First-principles data

Compound; Symmetry; Case; Theory; Remark; Result
K₃MoO₃(PO₄); C2/m, No. 12; conduction electrons; HSE06 + SOC; The electrons are so heavy that they may hop rather than move in bands, which the calculation assumes; "Seebeck coefficient at 300 K (doping 1e+18 per cm³) -702 μV/K; Seebeck coefficient at 300 K (doping 1e+19 per cm³) -504 μV/K; Seebeck coefficient at 300 K (doping 1e+20 per cm³) -305 μV/K; Seebeck coefficient at 300 K (doping 1e+21 per cm³) -108 μV/K"
CsTlCaBr6; P312; -; r2SCAN+rVV10; -; mean electron mass 1.10 electron masses
amorphous La2O3; -; interstitial C, mean over sites; HSE06; "this method failed its lab check; a learned potential made the glass; often metastable"; "transition level above valence band (+1/0) 3.54 eV; transition level below conduction band (+1/0) 1.25 eV; transition level above valence band (0/-1) 3.31 eV; transition level below conduction band (0/-1) 1.48 eV; transition level above valence band (-1/-2) 3.41 eV; transition level below conduction band (-1/-2) 1.38 eV"
Nb₂CrRu; P4/mmm, No. 123; -; r²SCAN; -; "wavelength (dip in reflectance) 460 nm; reflectance (dip in reflectance) 55 %"
ZrNi₂; Cmcm, No. 63; -; r²SCAN; -; "colour CIELAB (L*) 81; colour CIELAB (a*) 1; colour CIELAB (b*) 0.00; colour CIELAB (C*) 1"
C₁₆H₁₀AuN₆NaS₆; P2₁/c, No. 14; -; r2SCAN+rVV10; -; "nearest neighbours (C–H) 1.08 Å; nearest neighbours (C–N) 1.15 Å; nearest neighbours (C–C) 1.38 Å; nearest neighbours (N–S) 1.61 Å; nearest neighbours (C–S) 1.75 Å; nearest neighbours (Au–S) 2.32 Å"
columbite-type NiV₂O₆; Pbcn, No. 60; -; r2SCAN+U; -; net moment 0.22 μB per atom
CaPt₂GaGe; P4/nmm, No. 129; -; r²SCAN; -; "states at the Fermi level per eV per atom of its element (Ca 3d) 0.39; states at the Fermi level per eV per atom of its element (Pt 5d) 0.50; states at the Fermi level per eV per atom of its element (Ga 4s) 0.054; states at the Fermi level per eV per atom of its element (Ga 4p) 0.53; states at the Fermi level per eV per atom of its element (Ge 4s) 0.046; states at the Fermi level per eV per atom of its element (Ge 4p) 0.52"
C₄H₆ON₂S₂; P1̄, No. 2; -; r2SCAN+rVV10; -; "elastic constant (C24) -0.9 GPa; elastic constant (C25) 0.2 GPa; elastic constant (C26) -0.3 GPa; elastic constant (C34) 2.1 GPa; elastic constant (C35) 2.7 GPa; elastic constant (C36) -1.1 GPa"
I-Cu₂MoS₄; I4̄2m, No. 121; -; HSE06; -; computed band gap 1.91 eV
Al₂B₃P₄As; R3m, No. 160; -; r2SCAN+SOC; -; energy of formation -0.28 eV per atom
TiV₂Ga₃; Cmmm, No. 65; uniaxial [010] strain of +1.2%; r²SCAN; without LO-TO splitting; top optical phonon 318 cm⁻¹
Mg₄Ga₅; C2/m, No. 12; -; r²SCAN; -; "unscreened plasma energy of free electrons 5.98 eV; least unscreened plasma energy over polarisations 5.28 eV; lowest plasmon 13.23 eV; plasmonic quality −ε1/ε2 at 633 nm 0.55; sunlight absorbed by an opaque piece 24 %; daylight through a 10 nm film 9 %"
HfMnGe2; Pbam; -; r²SCAN; -; "nearest neighbours (Ge–Ge) 2.47 Å; nearest neighbours (Mn–Ge) 2.47 Å; nearest neighbours (Hf–Ge) 2.74 Å"
LaBi₆O₄(PO₄)₄; P1̄, No. 2; -; r²SCAN; -; "field gradient Vzz (La) -8.73 ×10²¹ V/m²; field gradient's asymmetry (La) 0.54; quadrupole coupling size (La) 43.5 MHz; highest NQR line (La) 9.03 MHz"
Cu₂AgZn₃; P4/mmm, No. 123; -; r²SCAN; -; bulk modulus 124 GPa
PtTe₅; P2/m, No. 10; -; r2SCAN+rVV10; -; "width of hyperbolic range 0.00 eV; mean interband ε2 from 800 to 2500 nm 55"
Ag3AuSeS; I213; Se on S's site, in the growth that favours it most; r2SCAN with HSE06 band edges; -; formation energy with Fermi level at valence band top (charge 0) 0.01 eV
ScFe3Co8Ga4; R-3m; -; r²SCAN; -; "states at the Fermi level per eV per atom of its element (Sc 3d) 0.24; states at the Fermi level per eV per atom of its element (Fe 3d) 0.17; states at the Fermi level per eV per atom of its element (Co 3d) 0.54; states at the Fermi level per eV per atom of its element (Ga 4s) 0.031; states at the Fermi level per eV per atom of its element (Ga 4p) 0.22"
CaMg₅O₆; C2/m, No. 12; -; r²SCAN; -; "density 3.53 g/cm³; energy above competing phases 66 meV/atom; cohesive energy 5.25 eV/atom"
Y2AgGa; Amm2; -; r²SCAN; -; "reflectance (450 nm) 39 %; reflectance (550 nm) 54 %; reflectance (633 nm) 58 %; reflectance (650 nm) 57 %"
PtSeTe; C2/m, No. 12; neutral Pt vacancy defect (next to 3 Se and 3 Te), 36-site supercell; rVV10; -; density of states within about 0.4 eV of the Fermi level 0.379 states/eV per atom
Hg₂CdS₃; Imm2, No. 44; -; HSE06; -; computed band gap 0.91 eV
Sr₂NiSn₂; C2/m, No. 12; -; r²SCAN; -; energy of formation -0.55 eV per atom